Simulation summary

Formula & Symmetry & Case & Method & Remark & Result \\
\hline
AlIn$_3$Se$_4$ & No. 221 & - & DFT (LDA) & - & formation energy from the elements -0.43 eV per atom \\
chopinite Mg$_3$(PO$_4$)$_2$ & - & hole carriers & HSE06 + spin-orbit coupling & The holes are so heavy that they may hop rather than move in bands, which the calculation assumes & 300 K Seebeck coefficient when doped to 1e+18 carriers per cubic centimeter 794 μV/K; 300 K Seebeck coefficient when doped to 1e+19 carriers per cubic centimeter 596 μV/K; 300 K Seebeck coefficient when doped to 1e+20 carriers per cubic centimeter 398 μV/K; 300 K Seebeck coefficient when doped to 1e+21 carriers per cubic centimeter 200 μV/K \\
C$_8$H$_6$MoO$_3$ & No. 14 & - & r2SCAN+rVV10 shifted to the HSE06 gap & - & refractive index n (λ → ∞) 1.91; clamped-ion dielectric permittivity ε(∞) 3.65; RI at 589 nm 1.97; birefringence Δn at long wavelengths 0.096; birefringence at 589 nm 0.117; Abbe no. 20 \\
Ti5VAlC3 & R3m & - & PET-OMat-S (machine-learned potential) & - & elastic stiffness constant C$_{44}$ 57.09 GPa; Poisson's ratio from the Hill-averaged bulk and shear moduli 0.266; longitudinal wave velocity of the polycrystalline aggregate 7.544 km/s; polycrystalline shear wave velocity 4.257 km/s; Debye temperature Θ$_D$ from the average sound velocity 599.2 K \\
amorphous Ge33Se57Te10 & - & - & r2SCAN with HSE06's shift & a learned potential made the glass; this method failed a lab check: Tauc gap, between like materials & calculated E$_{Tauc}$ 1.271 eV \\
P-3m1 Ta2C(01-11) on P-3m1 Ba5Nb4O15(0001) & - & - & r2SCAN+rVV10 with HSE06 band edges & this method failed a lab check: a barrier's change between two metals on one substrate & electron Schottky barrier 0.237 eV; hole Schottky barrier 3.86 eV \\
Cs$_2$TlWCl$_6$ & No. 225 & - & r2SCAN+U+rVV10 & - & density-of-states mass of conduction electrons 5.5 m_0; conduction-band effective DOS at 300 K 3.2e+20 cm^-3; gap to the next-higher conduction band in the same spin channel 0.00 eV; hole effective mass m$_h$* 10 m_0; m$_h$* (DOS) 13 m_0; N$_v$ at 300 K 1.2e+21 cm^-3 \\
BaSrYWO6 & P2 & - & r2SCAN+U & - & m$_h$* (∥ b) 1.8 m_0; hole effective mass m$_h$* at 10° to the [101] axis 5.7 m_0; hole effective mass m$_h$* at 10° to the [10$\bar{1}$] axis 16 m_0 \\
Na$_3$BaSr$_2$Sb$_2$As & No. 38 & - & r2SCAN+rVV10 & - & magnitude of the Sr quadrupole coupling constant 29.2 MHz; highest zero-field quadrupole resonance frequency of the Sr nuclei 4.86 MHz; antimony electric field gradient (V$_{zz}$) -3.33 ×10²¹ V/m²; Sb quadrupolar asymmetry parameter η$_Q$ 0.93; magnitude of the Sb quadrupole coupling constant 43.7 MHz; highest zero-field quadrupole resonance frequency of the Sb nuclei 11.7 MHz \\
NdZnSbO & No. 129 & at 600 K & DFT-r2SCAN & - & percentage ratio of third-order to harmonic forces under classical thermal sampling 28; percent 4-phonon contribution to τ⁻¹ of heat-carrying phonons 19; percentage of κ$_{lat}$ carried by phonon coherences 11 \\
Fm-3m MgS(100) on P213 ZrOS(100) & - & - & r2SCAN+rVV10 & - & work of interfacial separation 1.14 J/m^2; shortest interatomic distance across the interface 1.98 angstrom; interfacial dipole 0.388 eV \\
PbInTiBr$_6$ & No. 1 & - & r2SCAN+U+rVV10 & - & net spin moment 0.11 μ_B/atom \\
CaMg$_2$WN$_4$ & No. 31 & - & r2SCAN + spin-orbit coupling & - & valence-band spin splitting 0.00 meV; energy separation of the spin-split conduction bands 1 meV \\
C10H8O2 & P21 & - & r2SCAN + spin-orbit coupling & - & valence-band spin splitting 0.00 meV; energy separation of the spin-split conduction bands 0.00 meV \\
AcZn$_2$VN$_4$ & No. 121 & - & DFT-HSE06 & - & calculated VBM–CBM gap 2.38 eV \\
Fe$_2$Rh$_4$ZnAl & No. 123 & - & DFT-r2SCAN & - & abs. cross section per particle volume (small sphere in water, 400–700 nm) 9.6 μm²/μm³; abs. cross section per particle volume (small sphere in water, 700–1350 nm) 2.9 μm²/μm³ \\